First-principles data

At the PBEsol level, MoIr2Ga (space group P4/mmm, #123) shows a unit-cell volume (4 atoms) of 56.54 Å³.
According to PBEsol, Pd4In3GaSn4 (space group P-43m, #215) has a unit-cell volume of 255.4 Å³ and a number of formula units Z of 1.
According to PET-OMat-S (machine-learned potential), AgBi (space group P4/mmm, #123) has a unit cell volume (2 atoms) of 49.71 Å³.
According to HSE06, La2Cr2CSi2 (space group I4/mmm, #139) has a unit cell volume (Z = 2) of 260.0 Å³ and a volume per atom of 18.57 Å³.
At the vdW-DF-cx level, Y6AlGaN2 (space group Fm-3m) shows a unit-cell volume of 846.3 Å³, a number of formula units Z of 4 and a volume per atom of 21.16 Å³.
At the PBEsol level, Sc2PdAl4Ge2 (space group I4/mmm, #139) shows a volume of the conventional unit cell of 316.0 Å³, a number of formula units Z of 2 and a volume per atom of 17.56 Å³.
According to r²SCAN, MnNiSn4 (space group P4/mmm, #123) (remark: not the ground state) has a unit cell volume of 128.2 Å³ and a number of atoms in the cell of 6.
At the r²SCAN level, K3YPu2O9 (space group P-3m1, #164) shows a unit-cell volume (15 atoms) of 231.9 Å³.
According to HSE06, In2Al2N3Sb (space group Pm, #6) has a unit cell volume (Z = 1) of 132.1 Å³ and a volume per atom of 16.51 Å³.
According to r²SCAN, Sc5Sn2As (space group I4/mcm) has a unit-cell volume (32 atoms) of 715.2 Å³.
According to PBEsol, Hf3W3Si2C4 (space group P3m1, #156) has a volume of the conventional unit cell (Z = 1) of 154.9 Å³.
At the HSE06+D3 level, 12R-lead iodide shows a cell volume (hexagonal axes, Z = 6) of 727.4 Å³.
At the r2SCAN+SOC level, Ag3Zn5 (space group Cmmm) shows a conventional cell volume (Z = 2) of 243.2 Å³ and a volume per atom of 15.20 Å³.
According to PBEsol, potassium carbonate (space group P21/m, #11) has a unit cell volume of 197.6 Å³, a number of atoms in the cell of 12 and a volume per atom of 16.47 Å³.
At the PBE level, chalcopyrite manganese silicon phosphide shows a cell volume (16 atoms) of 307.4 Å³ and a volume per atom of 19.21 Å³.
At the PBEsol level, ordered Ba0.5Sr0.5Nb2O6 (space group P2/m, #10) shows a conventional cell volume of 242.1 Å³ and a number of atoms in the cell of 18.
According to CHGNet 0.3.0+D3(BJ) (machine-learned potential), wolframite-type indium tantalate has a unit cell volume (Z = 2) of 147.6 Å³.
At the r2SCAN+SOC level, CsRbThSrS4 (space group P2/m) shows a unit cell volume of 252.9 Å³ and a number of formula units Z of 1.
At the PBEsol level, cadmium oxide (space group F-43m, #216) shows a unit-cell volume (8 atoms) of 130.6 Å³.
According to r²SCAN, CoNiSi (space group P-62m, #189) has a volume of the unit cell of 96.12 Å³ and a number of atoms in the cell of 9.
At the r2SCAN+rVV10 level, W2MoSe3S3 (space group Cmc21, #36) shows a volume of the unit cell of 694.8 Å³, a number of atoms in the cell of 36 and a volume per atom of 19.30 Å³.
At the vdW-DF-cx level, trifluorosilane (space group Cmc21, #36) shows a volume of the conventional unit cell (Z = 4) of 257.9 Å³ and a volume per atom of 12.90 Å³.
According to PBEsol, NbV3Au2 (space group Amm2, #38) has a cell volume of 180.6 Å³ and a number of formula units Z of 2.
According to GFN1-xTB (tight binding), Al6P2As3Sb (space group Cm) has a volume of the conventional unit cell of 527.3 Å³ and a number of formula units Z of 2.
According to PET-OMAD-S (machine-learned potential), Au2BiScSe4 (space group Amm2, #38) has a unit cell volume of 421.7 Å³ and a number of atoms in the cell of 16.
At the LDA level, Sc2GeTe4 (space group R3m) shows a unit cell volume (hexagonal axes, Z = 3) of 571.6 Å³.
At the r²SCAN level, Sr3Cd8Ge4 (space group I4/mmm, #139) shows a volume of the conventional unit cell (Z = 2) of 732.9 Å³.
According to r²SCAN, orthorhombic BaZn2As2 has a conventional cell volume (20 atoms) of 465.8 Å³.
At the PBE level, MgCAg3 (space group Pm-3m) shows a unit cell volume (Z = 1) of 82.35 Å³ and a volume per atom of 16.47 Å³.
According to LDA, molybdenum monocarbide (space group P63/mmc, #194) has a unit cell volume of 40.60 Å³ and a number of atoms in the cell of 4.
According to PBEsol, Sr3Ir2S7 (space group C2/m, #12) has a unit cell volume (Z = 2) of 500.3 Å³ and a volume per atom of 20.85 Å³.
At the PET-OMat-S+D3(BJ) (machine-learned potential) level, ordered Hg0.5Zn0.5Te (space group P-4m2, #115) shows a cell volume V of 126.0 Å³ and a number of atoms in the cell of 4.